Within DFT-r2SCAN, rhombohedral Y₃Co₇Si₂ [R3̄m, rhombohedral] is found to have a plasma energy of 2.06 eV, an rms band velocity at the Fermi level of 1.93 ×10⁵ m/s, a product of electrical resistivity ρ and carrier mean free path λ of 24.9 ×10⁻¹⁶ Ω m², a lowest plasma frequency ω_p of 1.68 eV, an ω_p,max of 2.66 eV and a best-axis ρλ of 17.4 ×10⁻¹⁶ Ω m².